Calculated properties

With r2SCAN, we obtain for Pd4Mg2Sr3 (C2/m) a R(450 nm) of 43 %, a R(550 nm) of 48 %, a R(633 nm) of 56 % and a R(650 nm) of 57 %.
With r2SCAN, we obtain for Zn6Zr2Ca (P6/mmm) a R(450 nm) of 45 %, a R(550 nm) of 50 %, a R(633 nm) of 56 % and a R(650 nm) of 57 %.
With r2SCAN, we obtain for Sr2ZnGa3Ge4 (P-4m2) a R(450 nm) of 60 %, a R(550 nm) of 56 %, a R(633 nm) of 56 % and a R(650 nm) of 55 %.
Calculations on Co2Fe (I4/mmm) with r2SCAN yield a R(450 nm) of 48 %, a R(550 nm) of 47 %, a R(633 nm) of 55 % and a R(650 nm) of 57 %.
Calculations on Ga4Zn4Mg3 (Immm) with r2SCAN yield a R(450 nm) of 74 %, a R(550 nm) of 76 %, a R(633 nm) of 73 % and a R(650 nm) of 72 %.